{"formula": "intermetallic Hf₅CoSn₃", "sg": "P6₃/mcm, No. 193", "xc": "PBEsol+DMFT at 600 K with a fixed double counting", "share of the density of states projected onto magnetic ions at the poorer gap edge in dynamical mean-field theory (0 if there is no gap or a wide band sets it) [%]": 0.00}
{"formula": "potassium americium oxide K₄AmO₄", "sg": "C2/m, No. 12", "xc": "r2SCAN", "electron occupation of the 2p subshell per oxygen atom": 5.0, "centre of gravity of the occupied O 2p states with respect to the top of the valence band [eV]": -2.72}
{"formula": "hexagonal Hf₂S (0001) on top of cubic TaN (100), coincidence cell 2", "xc": "r2SCAN+rVV10", "work of separation per unit area [J m-2]": 4.02, "minimum atom–atom distance between film and substrate [Å]": 2.10, "contact potential difference (CPD) [eV]": 1.42}
{"formula": "Fr2Ga2As2O", "sg": "C2/m", "xc": "HSE06", "min. optical phonon freq. at Γ (imag. as negative) [1/cm]": 35.41}
{"formula": "intermetallic Sc₆MgCu₅", "sg": "Cmmm, No. 65", "xc": "r2SCAN", "wavelength at the reflectance minimum [nm]": 500, "reflectance at the dip [%]": 37}
{"formula": "Sr3Pb2SnSe6", "sg": "C2/m", "case": "119Sn Mössbauer spectrum", "xc": "r2SCAN+rVV10", "Sn isomer shift relative to CaSnO₃ or SnO₂ [mm/s]": 4.02, "Sn Mössbauer ΔE_Q [mm/s]": -0.04, "main component V_zz of the EFG tensor at Sn [×10²¹ V/m²]": 0.43, "tin electric field gradient (EFG) asymmetry parameter": 0.23}
{"formula": "intermetallic GdPdPtIn", "sg": "P6₃mc, No. 186", "xc": "r2SCAN", "net spin moment [Bohr magnetons per atom]": 1.82}
{"formula": "InPO₄", "sg": "I4₁/amd, No. 141", "case": "absolute temperature 600 K", "xc": "r2SCAN", "cubic anharmonicity of the forces at classical thermal amplitudes as a percentage of the harmonic term": 17, "4ph percentage of the scattering rate of heat-carrying modes": 13, "percentage of lattice thermal conductivity from wave-like tunnelling": 16}
{"formula": "intermetallic BaCa₅Ag₆", "sg": "Cmmm, No. 65", "xc": "r2SCAN", "ρλ figure of merit along the worst transport axis [×10⁻¹⁶ Ω m²]": 14.3}
{"formula": "rubidium cerium selenide RbCeSe₄", "sg": "P4/nbm, No. 125", "xc": "r2SCAN+rVV10", "magnetization [T]": 0.066}
{"formula": "intermetallic Zr₂Pt", "sg": "I4/mcm, No. 140", "xc": "r2SCAN", "density of states at the Fermi level with spin-orbit coupling [per eV per atom]": 1.00, "cohesive energy E_c including the spin-orbit interaction [eV atom⁻¹]": 6.27}
{"formula": "Y5GeSe5", "sg": "C2/m", "xc": "r2SCAN+rVV10", "reflectance (λ = 450 nm) [%]": 24, "reflectance (λ = 550 nm) [%]": 23, "reflectance (λ = 633 nm) [%]": 28, "reflectance (λ = 650 nm) [%]": 28}
{"formula": "hexagonal MoC (10-10) on top of cubic TaN (100)", "xc": "r2SCAN+rVV10", "work of separation per unit area [J m-2]": 4.49, "minimum atom–atom distance between film and substrate [Å]": 1.98, "contact potential difference (CPD) [eV]": 2.56}
{"formula": "gadolinium plutonium boride Gd₃PuB₂₄", "sg": "P4/mmm, No. 123", "xc": "r2SCAN", "avg. Bader vol. (Gd) [Å3]": 16.7, "avg. Bader vol. (Pu) [Å3]": 19.7, "avg. Bader vol. (B) [Å3]": 8.6}
{"formula": "Sn5S6", "sg": "C2/m", "xc": "HSE06", "calculated E_gap [eV]": 0.72}
{"formula": "manganese iron chromium oxide Mn₃FeCr₈O₁₆", "sg": "Cm, No. 8", "xc": "HSE06", "calculated E_gap [eV]": 2.88}
{"formula": "BaGe4O9", "sg": "P321", "case": "Ba migration by the vacancy mechanism, charge: 2, path: the easiest that leads in all three directions", "xc": "r2SCAN on a learned potential's paths", "E_m (3D) [eV]": 4.61}
{"formula": "SiP₂Se₆", "sg": "R3, No. 146", "case": "free carriers (electrons)", "xc": "HSE06 + spin-orbit coupling", "Seebeck coefficient at 600 K and a carrier concentration of 1e+18 cm⁻³ [uV/K]": -417, "Seebeck coefficient at 600 K and a carrier concentration of 1e+19 cm⁻³ [uV/K]": -228, "Seebeck coefficient at 600 K and a carrier concentration of 1e+20 cm⁻³ [uV/K]": -99, "Seebeck coefficient at 600 K and a carrier concentration of 1e+21 cm⁻³ [uV/K]": -96}
{"formula": "La2SnBi6", "sg": "C2/m", "xc": "r2SCAN+rVV10", "unscreened Drude plasma energy [eV]": 3.18, "smallest principal value of unscreened ħω_p [eV]": 2.91, "energy of the lowest-lying plasmon [eV]": 14.01, "Q_LSP (−ε′/ε″) at 633 nm": 0.30, "solar energy absorption of an opaque layer [%]": 36, "T_vis of a 10 nm film [%]": 18}
{"formula": "zinc-blende MgSe", "sg": "F-43m, No. 216", "xc": "PBEsol, with HSE06's band energies", "percentage of n-type resistivity due to acoustic-phonon scattering, rounded to the nearest 5% [%]": 15, "electron momentum scattering time [fs]": 41, "μ_e (best axis, full e–ph matrix elements) [cm²/Vs]": 330, "abs(S) at n_e = 10¹⁸ cm⁻³ (same model) [uV/K]": 250, "DOS effective mass m*_d of electrons with HSE06 band energies [m₀]": 0.21, "relative contribution of acoustic modes to the resistivity of holes, to the nearest 5% [%]": 25}
{"formula": "manganese tin telluride MnSn₂Te₄", "sg": "C2/m, No. 12", "xc": "r2SCAN+rVV10", "√⟨u_a²⟩ of Te at 298 K [Å]": 0.121, "r.m.s. amplitude of vibration of tellurium parallel to the b axis at 298 K [Å]": 0.122, "u_rms of Te along c at 298 K [Å]": 0.125}
{"formula": "alpha-B₂O₃", "xc": "r2SCAN", "r2SCAN phonon thermal conductivity in the a direction at 300 K from Boltzmann transport theory [W/(m K)]": 11.12, "b-axis lattice thermal conductivity at 300 K from the Boltzmann transport equation with r2SCAN [W/(m K)]": 11.12, "r2SCAN BTE lattice thermal conductivity along c at 300 K [W/(m K)]": 5.11, "phonon mean-free-path at a normalised accumulated thermal conductivity of 0.5 at 300 K (Peierls–Boltzmann equation, r²SCAN) [nm]": 14.0, "isotopically pure average lattice thermal conductivity at 300 K (r2SCAN, BTE) [W/(m K)]": 9.45, "relative weight of four-phonon processes in the scattering of heat-conducting phonons at 300 K (r2SCAN Boltzmann transport) [%]": 13.2, "observed": "B2O3 (amorphous): thermal conductivity = 0.58 W/(m K) (300 K)"}
{"formula": "B2 VRu", "sg": "Pm-3m", "case": "Y substituting for V, 1 in 16", "xc": "PBEsol+DMFT", "maximum dynamically screened moment of a d shell in the paramagnetic state [Bohr magnetons]": 0.522, "largest instantaneous d-electron local moment [Bohr magnetons]": 1.925}
{"formula": "molybdenum nickel phosphide MoNiP", "sg": "Pnma, No. 62", "xc": "r2SCAN", "B_0 [GPa]": 252}
{"formula": "lithium gadolinium dysprosium fluoride Li₂GdDyF₈", "sg": "I-4, No. 82", "xc": "r2SCAN", "E_form [eV atom⁻¹]": -4.04}
{"formula": "molybdenum telluride MoTe₂", "sg": "P-6m2, No. 187", "xc": "r2SCAN + spin-orbit coupling", "remark": "The undoped crystal's own electrons and holes change the coefficient by 10 μV/K or more up to 10¹⁹ per cm³ at 900 K, and the second set's often at heavier doping and lower temperature too. Those values hang on the gap, and on giving electrons and holes the same relaxation time. r2SCAN usually makes a gap too narrow. HSE06 gives these bands a gap of 1.17 eV", "undoped electrical conductivity over relaxation time along the a axis at 600 K [×10¹⁸ per Ω m s]": 0.0021, "undoped electrical conductivity over relaxation time along the a axis at 900 K [×10¹⁸ per Ω m s]": 0.077}
{"formula": "Hf3Se4Te2", "sg": "C2/m", "case": "at 2 GPa", "xc": "HSE06+D3(BJ)", "calculated direct band gap [eV]": 0.687}
{"formula": "tetragonal BaO₂", "sg": "I4/mmm, No. 139", "xc": "r2SCAN", "CBM effective mass [m₀]": 0.57}
{"formula": "PbCPH₆Br₃", "sg": "Pm, No. 6", "xc": "r2SCAN+rVV10", "mean Bader effective charge Q_B of Pb [e]": 1.20, "mean Bader effective charge Q_B of C [e]": -0.80, "mean Bader effective charge Q_B of P [e]": 2.68, "mean Bader effective charge Q_B of H [e]": -0.19, "mean Bader effective charge Q_B of Br [e]": -0.66}
{"formula": "rubidium lanthanum neptunium selenide Rb₄LaNp₃Se₈", "sg": "R-3m, No. 166", "xc": "r2SCAN+rVV10", "electron occupation of the 5f subshell per neptunium atom": 4.2, "centre of gravity of the occupied Np 5f states with respect to the top of the valence band [eV]": -0.50, "electron occupation of the 4p subshell per selenium atom": 4.8, "centre of gravity of the occupied Se 4p states with respect to the top of the valence band [eV]": -2.61}
{"formula": "rutile (TiO₂)", "case": "Ir-on-Ti substitution (Ir_Ti)", "xc": "DD-RSH-CAM", "remark": "further charges may be stable", "E(3+/2+) - E_VBM [eV]": 0.66, "E_CBM - E(3+/2+) [eV]": 3.41, "E(2+/+) - E_VBM [eV]": 1.06, "E_CBM - E(2+/+) [eV]": 3.01, "E(+/0) - E_VBM [eV]": 1.60, "E_CBM - E(+/0) [eV]": 2.47}
{"formula": "C10H18Cl3N2O5Tb", "sg": "P-1", "xc": "r2SCAN+rVV10", "remark": "4f levels left out", "formation energy relative to the convex hull [meV atom⁻¹]": 136, "density ρ [g/cm3]": 2.10}